YRhWO6 (space group Pna21); r2SCAN; volume of the conventional unit cell: 422.3 Å³; number of formula units Z: 4
Y2WO6 (space group P212121); r2SCAN+rVV10; unit cell volume: 463.3 Å³; number of formula units Z: 4
Cs4CdTe3 (space group P42/mnm); r2SCAN+rVV10; unit-cell volume: 1523 Å³; number of atoms in the cell: 32; volume per atom: 47.60 Å³
SrRh2As2 (space group I4/mmm, #139); r2SCAN; unit-cell volume (Z = 2): 199.1 Å³